First-principles data

Formula	Space group	Theory	Volume of the conventional unit cell [Å³]	Number of atoms in the cell
LaO12Ta3Y2	C2/c	r2SCAN	920.9	72